Compound & Symmetry & System & Method & Remark & Result \\
\hline
GaLa$_{3}$ (100) & Pm-3m, no. 221 & terminated by a half layer of La over LaGa & DFT (r2SCAN) & - & WF 2.67 eV \\
B$_{4}$MnVW$_{2}$ & Pmm2, no. 25 & - & DFT (r2SCAN) & - & ΔH$_{f}$ -0.55 eV atom⁻¹ \\
half-Heusler RuSbTa & - & - & DFT (r2SCAN) & - & highest longitudinal piezoelectric stress constant 1.33 C/m2; maximum longitudinal piezoelectric strain coefficient 8.4 pC/N; g$_{33}$,max 30.0 mV m/N; maximum shear piezoelectric coefficient 14.5 pC/N; d$_{h}$ 0.0 pC/N; max. k_t² 2.2 % \\
P63/mmc Zr3Al3C5(0001) on F-43m BAs(111)A, fit 2 & - & - & r2SCAN+rVV10 & this method failed a lab check: work of separation & W$_{sep}$ 2.82 J/m^2 \\